Calculated properties

With r²SCAN+rVV10, we obtain for C28H36S2 (space group #2) an average C Bader charge of -0.02 e, an average H Bader charge of 0.01 e and an average S Bader charge of 0.22 e.
With r²SCAN with spin–orbit coupling, we obtain for Hf2Cr3Al (space group R-3m) a MCA constant of 2.77 MJ/m³ and a magnetic anisotropy energy (MAE) of 0.58 meV per magnetic atom.
Calculations on Ce on Bi's site in Bi3B5O12 (space group Pnma) (site 8d at 0.01 0.51 0.6) with r²SCAN+rVV10 with HSE06 band edges yield a ZPL position for electron capture by a center of charge +1 of 2.62 eV, a Franck–Condon shift for electron capture at charge +1 of 1.00 eV, a mean phonon energy ħω for electron capture at q = +1 of 70 meV, a HR factor S, lower limit (e⁻ capture, charge state +1) of 14.4, a configuration-coordinate crossing-point barrier for electron capture by the +1 charge state of 0.65 eV and a luminescence band maximum for radiative capture of an electron by the defect with charge +1 of 1.62 eV.
Calculations on NiV3P2 (space group #26) with r2SCAN yield a maximum ρλ over the transport axes of 39.0 ×10⁻¹⁶ Ω m².
Calculations on elemental manganese (Mn) (space group #217) with r2SCAN yield an elongation of the Wulff shape of 1, an equilibrium crystal shape (ECS) flatness of 1, a mean surface energy of the equilibrium morphology of 1.579 J/m2, a 5 nm particle formation energy of 0.291 eV atom⁻¹ and a Wulff crystal sphericity of 0.98.
Calculations on Ge2O3F2 (space group #2) with r2SCAN yield an rms atomic displacement of germanium per Cartesian direction at 0 K of 0.033 Å, an rms atomic displacement of oxygen per Cartesian direction at 0 K of 0.050 Å and an rms atomic displacement of fluorine per Cartesian direction at 0 K of 0.055 Å.
With r²SCAN+U+rVV10, we obtain for MnCs2I4 (space group #11) a m_e* along b of 10 m_0 and a m_e*[100] of 11 m_0.
With r²SCAN+rVV10 shifted to the HSE06 gap, we obtain for C16H24N2NiO10S2 (space group #2) a static refractive index n(0) of 1.77, an optical permittivity ε_opt of 3.12, a refractive index at 589 nm of 1.82, a double refraction at long wavelengths of 0.396, an optical birefringence at 589 nm of 0.456 and a reciprocal dispersive power of 19.
With r2SCAN, we obtain for Nb7TaAl8O32 (space group #3) a modulus of rigidity of 121 GPa and a tensile modulus of 313 GPa.
With r2SCAN, we obtain for Ru3ZrB (space group #221) an interband contribution to ε_2 at 0.5 eV of 37, an interband contribution to ε_2 at 0.75 eV of 27, an interband contribution to ε_2 at 1 eV of 16, an interband contribution to ε_2 at 1.25 eV of 12, an interband contribution to ε_2 at 1.5 eV of 9.0 and an interband contribution to ε_2 at 2 eV of 13.
Calculations on C5H9ClI5N5O (space group #2) with r²SCAN+rVV10 yield a Cl NQCC (absolute value) of 5.32 MHz and a highest Cl NQR frequency of 2.71 MHz.
With r²SCAN+rVV10, we obtain for TlPrIn2I6 (space group R3) (remark: 4f levels left out) an E_above_hull of 84 meV atom⁻¹, a crystallographic density D_x of 4.86 g/cc and a SOC-corrected formation energy of -0.919 eV atom⁻¹.